1. SrPd4Ag (F-43m), zirconium dopant on a strontium site, 1 of 4 replaced: SevenNet-l3i5 (machine-learned potential) ΔE_sub -0.36 eV
2. shandite-type Ni3In2Se2, iron dopant on a nickel site, 1 of 12 replaced: r²SCAN+rVV10 ΔE_sub 0.52 eV
3. Heusler NbCo2Al (Fm-3m), Ag substituting for Nb, 1 in 8: SevenNet-l3i5 (machine-learned potential) ΔE_sub 1.43 eV
4. ZnAl2Se3Te (P1), Ag substituting for Zn, 1 in 5: r²SCAN+D3(BJ) (remark: doubtful: it includes the strain energy of another functional's geometry) ΔE_sub 1.92 eV